{"formula": "α-BaB2O4", "case": "mobile holes (h⁺)", "xc": "HSE06 + spin-orbit coupling", "maximum S²σ/τ at 300 K [×10¹⁰ W/(m K² s)]": 13, "maximum S²σ/τ at 600 K [×10¹⁰ W/(m K² s)]": 12, "maximum S²σ/τ at 900 K [×10¹⁰ W/(m K² s)]": 11}
{"formula": "matlockite-type SrBrF", "case": "n-type conduction", "xc": "r2SCAN + spin-orbit coupling", "maximum S²σ/τ at 300 K [×10¹⁰ W/(m K² s)]": 3.9, "maximum S²σ/τ at 600 K [×10¹⁰ W/(m K² s)]": 14, "maximum S²σ/τ at 900 K [×10¹⁰ W/(m K² s)]": 26}
{"formula": "cotunnite-type PbBr2", "case": "n-type conduction", "xc": "r2SCAN + spin-orbit coupling", "maximum S²σ/τ at 300 K [×10¹⁰ W/(m K² s)]": 12, "maximum S²σ/τ at 600 K [×10¹⁰ W/(m K² s)]": 22, "maximum S²σ/τ at 900 K [×10¹⁰ W/(m K² s)]": 30}
{"formula": "hexagonal HoH3", "case": "n-type conduction", "xc": "HSE06 hybrid DFT", "maximum S²σ/τ at 300 K [×10¹⁰ W/(m K² s)]": 2.7, "maximum S²σ/τ at 600 K [×10¹⁰ W/(m K² s)]": 7.4, "maximum S²σ/τ at 900 K [×10¹⁰ W/(m K² s)]": 13}
{"formula": "chalcostibite CuSbS2", "sg": "Pnma", "case": "n-type conduction", "xc": "r2SCAN + spin-orbit coupling", "remark": "The undoped crystal's own electrons and holes change the coefficient by 10 μV/K or more up to 10¹⁸ per cm³ at 900 K, and the second set's often at heavier doping and lower temperature too. Those values hang on the gap, and on giving electrons and holes the same relaxation time. r2SCAN usually makes a gap too narrow", "maximum S²σ/τ at 300 K [×10¹⁰ W/(m K² s)]": 33, "maximum S²σ/τ at 600 K [×10¹⁰ W/(m K² s)]": 69, "maximum S²σ/τ at 900 K [×10¹⁰ W/(m K² s)]": 91}
{"formula": "Cu3PSe3S", "sg": "Cm", "case": "mobile holes (h⁺)", "xc": "HSE06 + spin-orbit coupling", "(S²σ/τ)_max at T = 300 K subject to abs(S) ≥ 100 μV/K [×10¹⁰ W/(m K² s)]": 9.6}
{"formula": "Ba2Sr2Bi2S", "sg": "I4/mmm", "case": "mobile holes (h⁺)", "xc": "HSE06 + spin-orbit coupling", "maximum S²σ/τ at 300 K [×10¹⁰ W/(m K² s)]": 6.5, "maximum S²σ/τ at 600 K [×10¹⁰ W/(m K² s)]": 13, "maximum S²σ/τ at 900 K [×10¹⁰ W/(m K² s)]": 18}
{"formula": "LiGe2N3", "sg": "Cmc2_1", "case": "n-type conduction", "xc": "HSE06 + spin-orbit coupling", "maximum S²σ/τ at 300 K [×10¹⁰ W/(m K² s)]": 2.3, "maximum S²σ/τ at 600 K [×10¹⁰ W/(m K² s)]": 6.4, "maximum S²σ/τ at 900 K [×10¹⁰ W/(m K² s)]": 11}
{"formula": "NaNdS2", "sg": "R-3m", "case": "n-type conduction", "xc": "HSE06 hybrid DFT", "maximum S²σ/τ at 300 K [×10¹⁰ W/(m K² s)]": 12, "maximum S²σ/τ at 600 K [×10¹⁰ W/(m K² s)]": 32, "maximum S²σ/τ at 900 K [×10¹⁰ W/(m K² s)]": 58}
{"formula": "Ca2Hf3O8", "sg": "C2/m", "case": "holes", "xc": "HSE06 + spin-orbit coupling", "maximum S²σ/τ at 300 K [×10¹⁰ W/(m K² s)]": 24, "maximum S²σ/τ at 600 K [×10¹⁰ W/(m K² s)]": 31, "maximum S²σ/τ at 900 K [×10¹⁰ W/(m K² s)]": 32}
{"formula": "CuRhSnS4", "sg": "Imma", "case": "holes", "xc": "r2SCAN + spin-orbit coupling", "remark": "The undoped crystal's own electrons and holes change the coefficient by 10 μV/K or more up to 10¹⁸ per cm³ at 600 K and up to 10¹⁹ at 900 K, and the second set's often at heavier doping and lower temperature too. Those values, of which some even have their sign reversed, hang on the gap, and on giving electrons and holes the same relaxation time. r2SCAN usually makes a gap too narrow. HSE06 gives these bands a gap of 1.55 eV", "maximum S²σ/τ at 300 K [×10¹⁰ W/(m K² s)]": 11, "maximum S²σ/τ at 600 K [×10¹⁰ W/(m K² s)]": 31, "maximum S²σ/τ at 900 K [×10¹⁰ W/(m K² s)]": 43}
{"formula": "defect chalcopyrite ZnIn2Te4", "case": "n-type conduction", "xc": "HSE06 + spin-orbit coupling", "(S²σ/τ)_max at T = 300 K subject to abs(S) ≥ 100 μV/K [×10¹⁰ W/(m K² s)]": 4.9, "(S²σ/τ)_max at T = 600 K subject to abs(S) ≥ 100 μV/K [×10¹⁰ W/(m K² s)]": 33}